DFT results

When LiAgMnS2 (Fdd2) is calculated with r2SCAN, the unit cell volume is 767.6 Å³, the number of formula units Z is 8 and the volume per atom is 19.19 Å³.
We ran r2SCAN on WRu$_2$Si (#123) and found that its cell volume is 53.83 Å³ and its number of formula units Z is 1.
We ran HSE06+D3 on CsCl$_3$ (#166) and found that its unit cell volume (hexagonal axes) is 371.6 Å³ and its number of formula units Z is 3.
When NaSmP$_2$S$_6$ (#14) is calculated with optB86b-vdW, the conventional cell volume is 866.0 Å³ and the number of atoms in the cell is 40.